Q: What does r2SCAN+rVV10 give for B2 Cl8 Rb1 Tl1 in P-3, No. 147?
A: The electron density of states mass is 1.3 m_e, the effective density of conduction states at 300 K is 3.6e+19 per cm³, the distance to the next conduction band is 0.38 eV, the hole mass is 4.7 m_e, the hole density of states mass is 15 m_e and the effective density of valence states at 300 K is 1.5e+21 per cm³.

Q: What does r2SCAN+rVV10 give for La1 Rb1 S4 Si1 in Pnma, No. 62?
A: The electron density of states mass is 3.5 m_e, the effective density of conduction states at 300 K is 1.6e+20 per cm³, the distance to the next conduction band is 0.00 eV, the hole mass is 0.94 m_e, the hole density of states mass is 3.3 m_e and the effective density of valence states at 300 K is 1.5e+20 per cm³.

Task: estimate the r2SCAN+rVV10 result for C20H16CoN6O10 in P-1, No. 2.
Answer: electron density of states mass 10 m_e, effective density of conduction states at 300 K 7.9e+20 per cm³, distance to the next conduction band of its spin 0.07 eV, distance to the conduction bottom of the other spin 0.14 eV, hole density of states mass 11 m_e and effective density of valence states at 300 K 9e+20 per cm³

Q: What does r2SCAN give for La3 N11 Si6 in P4bm, No. 100?
A: The electron density of states mass is 5.8 m_e, the effective density of conduction states at 300 K is 3.5e+20 per cm³, the distance to the next conduction band is 0.00 eV, the hole mass is 1.6 m_e, the hole density of states mass is 1.6 m_e and the effective density of valence states at 300 K is 5.1e+19 per cm³.

Task: estimate the r2SCAN+rVV10 result for La2 S6 Tb1 Tl3 in C2/m, No. 12.
Answer: electron density of states mass 1.9 m_e, effective density of conduction states at 300 K 6.4e+19 per cm³, distance to the next conduction band 0.13 eV, hole mass 0.42 m_e, hole density of states mass 0.44 m_e and effective density of valence states at 300 K 7.2e+18 per cm³

Task: estimate the r2SCAN result for B12 Ba1 Sn1 in Fm-3m, No. 225.
Answer: electron density of states mass 0.66 m_e, effective density of conduction states at 300 K 1.3e+19 per cm³, distance to the next conduction band 1.34 eV, hole mass 0.33 m_e, hole density of states mass 1.2 m_e and effective density of valence states at 300 K 3.4e+19 per cm³

Task: estimate the r2SCAN+U result for Rb2MoOF5 in I4mm.
Answer: electron density of states mass 8.7 m_e, effective density of conduction states at 300 K 6.4e+20 per cm³, distance to the next conduction band of its spin 0.00 eV, distance to the conduction bottom of the other spin 0.59 eV, hole mass 18 m_e and hole density of states mass 12 m_e

Task: estimate the r2SCAN+rVV10 result for CsSmTiS4 in P21/m.
Answer: electron density of states mass 4.1 m_e, effective density of conduction states at 300 K 2.1e+20 per cm³, distance to the next conduction band 0.05 eV, hole mass 1.4 m_e, hole density of states mass 3.2 m_e and effective density of valence states at 300 K 1.5e+20 per cm³

Q: What does r2SCAN give for F5 Na4 O2 in C2/m, No. 12?
A: The electron density of states mass is 5.4 m_e, the effective density of conduction states at 300 K is 3.1e+20 per cm³, the distance to the conduction bottom of the other spin is 0.62 eV, the hole mass is 8.3 m_e, the hole density of states mass is 9.1 m_e and the effective density of valence states at 300 K is 6.8e+20 per cm³.

Task: estimate the r2SCAN+rVV10 result for C22H12S2 in P1.
Answer: electron density of states mass 5.2 m_e, effective density of conduction states at 300 K 2.9e+20 per cm³, distance to the next conduction band 0.14 eV, hole mass 5.1 m_e, hole density of states mass 3.8 m_e and effective density of valence states at 300 K 1.9e+20 per cm³

Q: What does r2SCAN+rVV10 give for Al2 Br8 In1 in C2/m, No. 12?
A: The electron density of states mass is 3.9 m_e, the effective density of conduction states at 300 K is 2e+20 per cm³, the distance to the next conduction band of its spin is 2.62 eV, the hole mass is 8.1 m_e, the hole density of states mass is 11 m_e and the effective density of valence states at 300 K is 8.6e+20 per cm³.

Task: estimate the r2SCAN+rVV10 result for Cl4 Cs1 I1 in C2/c, No. 15.
Answer: electron density of states mass 7.8 m_e, effective density of conduction states at 300 K 5.5e+20 per cm³, distance to the next conduction band 0.00 eV, hole mass 4.2 m_e, hole density of states mass 10 m_e and effective density of valence states at 300 K 8e+20 per cm³

Task: estimate the r2SCAN result for Rb3EuSb2O6 in P-3m1.
Answer: electron density of states mass 5.4 m_e, effective density of conduction states at 300 K 3.1e+20 per cm³, distance to the next conduction band of its spin 2.68 eV, distance to the conduction bottom of the other spin 2.72 eV, hole mass 4.3 m_e and hole density of states mass 7.0 m_e

Task: estimate the r2SCAN+U result for VB2O4 in C2/c.
Answer: electron density of states mass 7.6 m_e, effective density of conduction states at 300 K 5.3e+20 per cm³, distance to the next conduction band of its spin 0.00 eV, hole mass 7.9 m_e, hole density of states mass 8.3 m_e and effective density of valence states at 300 K 6e+20 per cm³

Task: estimate the r2SCAN result for CuCmO2 in R-3m.
Answer: electron density of states mass 0.74 m_e, effective density of conduction states at 300 K 1.6e+19 per cm³, distance to the next conduction band of its spin 0.36 eV, hole mass 3.9 m_e, hole density of states mass 11 m_e and effective density of valence states at 300 K 8.8e+20 per cm³

Task: estimate the r2SCAN+U result for Li2 Mn1 O8 Sn3 in R-3m, No. 166.
Answer: electron density of states mass 0.37 m_e, effective density of conduction states at 300 K 5.7e+18 per cm³, distance to the next conduction band of its spin 1.22 eV, hole mass 24 m_e, hole density of states mass 25 m_e and effective density of valence states at 300 K 3.1e+21 per cm³

Q: What does r2SCAN+rVV10 give for Cd1 Cl6 Rb1 Sc1 in P-31c, No. 163?
A: The electron density of states mass is 5.0 m_e, the effective density of conduction states at 300 K is 2.8e+20 per cm³, the distance to the next conduction band is 0.00 eV, the hole mass is 11 m_e, the hole density of states mass is 16 m_e and the effective density of valence states at 300 K is 1.6e+21 per cm³.

Q: What does r2SCAN give for Ag3 O12 P3 Tl2 in C2/c, No. 15?
A: The electron density of states mass is 0.40 m_e, the effective density of conduction states at 300 K is 6.3e+18 per cm³, the distance to the next conduction band is 1.49 eV, the hole mass is 10 m_e, the hole density of states mass is 13 m_e and the effective density of valence states at 300 K is 1.2e+21 per cm³.

Task: estimate the r2SCAN result for Al2 Be1 N4 Si1 in I-42m, No. 121.
Answer: electron density of states mass 0.39 m_e, effective density of conduction states at 300 K 6e+18 per cm³, distance to the next conduction band 1.66 eV, hole mass 1.3 m_e, hole density of states mass 7.3 m_e and effective density of valence states at 300 K 4.9e+20 per cm³

Q: What does r2SCAN+U give for Co1 F5 Zn1 in P-1, No. 2?
A: The electron density of states mass is 33 m_e, the effective density of conduction states at 300 K is 4.7e+21 per cm³, the distance to the next conduction band of its spin is 0.12 eV, the hole mass is 2.3 m_e, the hole density of states mass is 3.5 m_e and the effective density of valence states at 300 K is 1.6e+20 per cm³.

Task: estimate the r2SCAN+rVV10 result for C4H6AgN3 in I-42d.
Answer: electron density of states mass 6.3 m_e, effective density of conduction states at 300 K 3.9e+20 per cm³, distance to the next conduction band 0.00 eV, hole mass 5.4 m_e, hole density of states mass 8.4 m_e and effective density of valence states at 300 K 6.1e+20 per cm³

Q: What does r2SCAN give for N1 O2 Sr1 Ta1 in Cc, No. 9?
A: The electron density of states mass is 0.58 m_e, the effective density of conduction states at 300 K is 1.1e+19 per cm³, the distance to the next conduction band is 0.07 eV, the hole mass is 0.88 m_e, the hole density of states mass is 2.7 m_e and the effective density of valence states at 300 K is 1.1e+20 per cm³.

Q: What does r2SCAN+rVV10 give for As2 Be1 K4 in R-3m, No. 166?
A: The electron density of states mass is 0.29 m_e, the effective density of conduction states at 300 K is 3.9e+18 per cm³, the distance to the next conduction band is 1.87 eV, the hole mass is 4.6 m_e, the hole density of states mass is 16 m_e and the effective density of valence states at 300 K is 1.6e+21 per cm³.

Q: What does r2SCAN+rVV10 give for As4 Ca1 in P4_12_12, No. 92?
A: The electron density of states mass is 1.9 m_e, the effective density of conduction states at 300 K is 6.4e+19 per cm³, the distance to the next conduction band is 0.16 eV, the hole mass is 2.2 m_e, the hole density of states mass is 4.1 m_e and the effective density of valence states at 300 K is 2.1e+20 per cm³.

Task: estimate the r2SCAN result for KOH·H2O in P2_1/c, No. 14.
Answer: electron density of states mass 0.49 m_e, effective density of conduction states at 300 K 8.5e+18 per cm³, distance to the next conduction band 2.62 eV, hole mass 5.8 m_e, hole density of states mass 6.7 m_e and effective density of valence states at 300 K 4.4e+20 per cm³